{"compound": "orthorhombic Ru5Ni3Ge4", "space_group": "Pmm2, orthorhombic", "method": "DFT (PBEsol)", "conventional cell volume (12 atoms) [Å³]": 156.6, "volume per atom [Å³]": 13.05}
{"compound": "rhombohedral Pb2SnHg2S5", "space_group": "R3m, rhombohedral", "method": "DFT (PBEsol)", "conventional cell volume (hexagonal axes) [Å³]": 691.1, "number of formula units Z": 3}
{"compound": "tetragonal AlBP2", "space_group": "P-4m2, tetragonal", "method": "r2SCAN0", "conventional cell volume (8 atoms) [Å³]": 124.4, "volume per atom [Å³]": 15.55}
{"compound": "face-centered cubic Au", "method": "DFT-LDA", "conventional cell volume (4 atoms) [Å³]": 67.50}
{"compound": "tetragonal RbRhAs", "space_group": "P4/nmm, tetragonal", "method": "vdW-DF3-opt2", "conventional cell volume (6 atoms) [Å³]": 176.8}
{"compound": "hexagonal U2RhSi3", "space_group": "P6/mmm, hexagonal", "method": "DFT (r2SCAN)", "conventional cell volume (Z = 2) [Å³]": 232.4}
{"compound": "rhombohedral SrAl2PbO6", "space_group": "R32, rhombohedral", "method": "DFT (PBEsol)", "conventional cell volume (hexagonal axes) [Å³]": 320.8, "number of formula units Z": 3}
{"compound": "trigonal In4TeSeS2", "space_group": "P3m1, trigonal", "method": "PET-OMat-S+D3(BJ) (machine-learned potential)", "conventional cell volume [Å³]": 232.0, "number of atoms in the cell": 8}
{"compound": "hexagonal GaAlTe2", "space_group": "P-6m2, hexagonal", "method": "r2SCAN+rVV10", "conventional cell volume [Å³]": 246.6, "number of atoms in the cell": 8, "volume per atom [Å³]": 30.83}
{"compound": "orthorhombic TaTiN2", "space_group": "Imm2, orthorhombic", "method": "DFT (r2SCAN)", "conventional cell volume (16 atoms) [Å³]": 164.2}
{"compound": "GaAsSiSe", "space_group": "P3m1", "method": "rev-vdW-DF2", "conventional cell volume (4 atoms) [Å³]": 95.98}
{"compound": "monoclinic Pb2Ni(PO4)2", "space_group": "P21/c, monoclinic", "method": "r2SCAN+U", "conventional cell volume [Å³]": 694.2, "number of atoms in the cell": 52}
{"compound": "rhombohedral Cd3Zn2S4Te", "space_group": "R3m, rhombohedral", "method": "DFT (r2SCAN)", "conventional cell volume (hexagonal axes, 30 atoms) [Å³]": 743.4}
{"compound": "cubic Mn3Ni", "space_group": "Fm-3m, cubic", "method": "DFT (r2SCAN)", "conventional cell volume (Z = 4) [Å³]": 212.5, "volume per atom [Å³]": 13.28}
{"compound": "Ni5Pt7", "space_group": "C2/m", "method": "DFT (r2SCAN)", "conventional cell volume [Å³]": 327.1, "number of formula units Z": 2}
{"compound": "tetragonal AgCuIn2S4", "space_group": "I-42m, tetragonal", "method": "DFT (PBEsol)", "conventional cell volume [Å³]": 355.3, "number of formula units Z": 2}
{"compound": "triclinic SrCa15YCu31O64", "space_group": "P1, triclinic", "method": "r2SCAN+U", "conventional cell volume (112 atoms) [Å³]": 1241}
{"compound": "monoclinic YSc3Al2N6", "space_group": "C2, monoclinic", "method": "PET-OMat-S (machine-learned potential)", "conventional cell volume (Z = 2) [Å³]": 268.2}
{"compound": "GdPd3", "space_group": "Pm-3m", "method": "PET-OMat (a learned potential that was trained on PBE), at its own relaxed structure and not DFT's", "conventional cell volume [Å³]": 71.48, "number of formula units Z": 1, "volume per atom [Å³]": 17.87}
{"compound": "YZr8", "space_group": "P6/mmm", "method": "r2SCAN+SOC", "conventional cell volume (Z = 1) [Å³]": 215.6}
{"compound": "cubic Ni3PdAl4Pb4", "space_group": "P-43m, cubic", "method": "DFT (r2SCAN)", "conventional cell volume [Å³]": 229.7, "number of formula units Z": 1, "volume per atom [Å³]": 19.14}
{"compound": "tetragonal LuScO2Cl2", "space_group": "P4mm, tetragonal", "method": "optB88-vdW", "conventional cell volume [Å³]": 96.45, "number of atoms in the cell": 6, "volume per atom [Å³]": 16.07}
{"compound": "orthorhombic Sr3SnO4", "space_group": "Amm2, orthorhombic", "method": "SevenNet-0 (machine-learned potential)", "conventional cell volume (Z = 2) [Å³]": 284.9, "volume per atom [Å³]": 17.81}
{"compound": "monoclinic Ge2(OH)Br·H2O", "space_group": "Cm, monoclinic", "method": "r2SCAN+rVV10", "conventional cell volume [Å³]": 252.0, "number of atoms in the cell": 16, "volume per atom [Å³]": 15.75}